Calculations on monoclinic Ag5Sn [C2] with DFT-r2SCAN yield a unit-cell volume of 218.9 Å³ and a number of atoms in the cell of 12.
With vdW-DF-cx, we obtain for ZrSiS [P4/nmm] a volume of the conventional unit cell (Z = 2) of 100.5 Å³.
Calculations on tetragonal KNaZnTe2 [I-4m2] with r2SCAN+D3(BJ)-ATM yield a unit-cell volume (Z = 2) of 306.9 Å³ and a volume per atom of 30.69 Å³.
With WC, we obtain for CsLiGeF6 [P312] a volume of the conventional unit cell of 153.5 Å³ and a number of atoms in the cell of 9.
Calculations on tetragonal GaRh2O6 [P4_2/mnm] with DFT-r2SCAN yield a cell volume (18 atoms) of 184.3 Å³.
Calculations on TiNi7 [P-6m2] with MEAM (force field) yield a cell volume (Z = 1) of 91.70 Å³.
Calculations on Hf3Pb [Pm-3m] with DFT-r2SCAN yield a unit-cell volume (4 atoms) of 88.50 Å³ and a volume per atom of 22.12 Å³.
Calculations on hexagonal V3Al9Sn [P6_3/mmc] with DFT-PBE yield a volume of the conventional unit cell of 433.7 Å³ and a number of formula units Z of 2.